Calculated properties

Task: estimate the HISS result for WRh₃ (space group P6₃/mmc, hexagonal).
Answer: volume of the conventional unit cell (8 atoms) 109.4 Å³ and volume per atom 13.67 Å³

Task: estimate the HSE06 result for TiTaRu₄AlSi (space group P4/mmm, tetragonal).
Answer: cell volume 109.9 Å³, number of formula units Z 1 and volume per atom 13.74 Å³

Task: estimate the r2SCAN result for LuPtPb (space group F-43m, cubic).
Answer: conventional cell volume (12 atoms) 290.3 Å³

Task: estimate the PBE result for W₃CrO₁₂ (space group Pmm2, orthorhombic).
Answer: unit cell volume 223.8 Å³, number of atoms in the cell 16 and volume per atom 13.98 Å³

Q: What does PBEsol give for TaAu5 (space group P-62m)?
A: The volume of the unit cell is 101.4 Å³ and the number of formula units Z is 1.

Task: estimate the PBEsol result for Ca₂ZnO₃ (space group Immm, orthorhombic).
Answer: cell volume V 146.4 Å³ and number of formula units Z 2

Q: What does PET-OMat-S (machine-learned potential) give for AlB₃N₄ (space group P-4m2, tetragonal)?
A: The unit-cell volume (8 atoms) is 56.00 Å³.

Q: What does SevenNet-l3i5 (machine-learned potential) give for silver indium telluride (AgInTe₂) (space group Pmc2₁, orthorhombic)?
A: The conventional cell volume is 280.8 Å³, the number of formula units Z is 2 and the volume per atom is 35.10 Å³.

Task: estimate the rev-vdW-DF2 result for Hf2ZrS4Se2 (space group P-3m1).
Answer: conventional cell volume 206.7 Å³ and number of formula units Z 1

Task: estimate the PET-OMat-S (machine-learned potential) result for Lu₂MnAlO₆ (space group P4/mmm, tetragonal).
Answer: unit cell volume (Z = 1) 105.5 Å³

Q: What does r2SCAN give for BaCuMg₂Se₄ (space group Cmcm, orthorhombic)?
A: The cell volume is 756.8 Å³ and the number of atoms in the cell is 32.

Q: What does PBEsol give for L21 TbCu₂In?
A: The unit cell volume (16 atoms) is 279.8 Å³.

Q: What does r2SCAN give for thulium oxyselenide (Tm₂O₂Se) (space group P-3m1, trigonal)?
A: The volume of the unit cell is 81.55 Å³ and the number of formula units Z is 1.

Task: estimate the r2SCAN result for V5Zn2Al (space group I4/mmm).
Answer: unit-cell volume (16 atoms) 216.0 Å³ and volume per atom 13.50 Å³

Q: What does optB88-vdW give for MoRuRhPt (space group Pmmm, orthorhombic)?
A: The cell volume is 59.37 Å³ and the number of formula units Z is 1.

Task: estimate the HSE06 result for Bi₇Ni₄AsO₂₄ (space group P2/c, monoclinic).
Answer: cell volume 866.2 Å³, number of formula units Z 2 and volume per atom 12.03 Å³

Task: estimate the PBEsol result for YLu₂ScO₆ (space group P1, triclinic).
Answer: unit cell volume 268.3 Å³ and number of atoms in the cell 20

Q: What does r2SCAN+rVV10 give for RaPrCuS₃ (space group Cmcm, orthorhombic)?
A: The cell volume V is 605.8 Å³ and the number of atoms in the cell is 24.

Task: estimate the PBEsol result for Cu2O (space group Pn-3m).
Answer: cell volume V (Z = 2) 75.80 Å³

Task: estimate the r2SCAN+U result for CuMnF₄ (space group P1, triclinic).
Answer: cell volume V 224.8 Å³ and number of atoms in the cell 18

Q: What does r2SCAN give for Ba₂BiTaO₆ (space group Pmm2, orthorhombic)?
A: The conventional cell volume is 176.7 Å³, the number of atoms in the cell is 10 and the volume per atom is 17.67 Å³.

Q: What does HSE06 give for LiTl₂GaF₆ (space group Fm-3m, cubic)?
A: The cell volume is 573.6 Å³, the number of formula units Z is 4 and the volume per atom is 14.34 Å³.

Q: What does r2SCAN+rVV10 give for PbLa₂Se₄ (space group I-42d, tetragonal)?
A: The conventional cell volume (Z = 4) is 755.7 Å³ and the volume per atom is 26.99 Å³.

Q: What does r2SCAN give for high-temperature lithium borohydride?
A: The unit cell volume (12 atoms) is 109.7 Å³.

Q: What does SCAN+rVV10 give for Li₂MgCl₄ (space group Cmmm, orthorhombic)?
A: The cell volume (Z = 2) is 262.4 Å³.

Q: What does HSE06+D3 give for CuHgSe₂ (space group I-42d, tetragonal)?
A: The unit cell volume (Z = 4) is 372.2 Å³ and the volume per atom is 23.26 Å³.

Task: estimate the r2SCAN result for Co₂ZnSi (space group P4/mmm, tetragonal).
Answer: unit cell volume (4 atoms) 43.60 Å³

Task: estimate the PBEsol result for LaHoO₂Te (space group P4/mmm, tetragonal).
Answer: cell volume (10 atoms) 198.9 Å³

Task: estimate the r2SCAN+rVV10 result for AsP (space group P-3m1, trigonal).
Answer: volume of the unit cell (Z = 2) 94.16 Å³

Task: estimate the PBE result for C15 ErPt₂.
Answer: unit-cell volume 449.0 Å³ and number of atoms in the cell 24

Q: What does r2SCAN+rVV10 give for RbAg2HfCl8 (space group P-1)?
A: The volume of the conventional unit cell is 322.6 Å³ and the number of atoms in the cell is 12.

Task: estimate the PBE result for ZrTiSi₂O₈ (space group P3, trigonal).
Answer: unit-cell volume 238.2 Å³ and number of formula units Z 1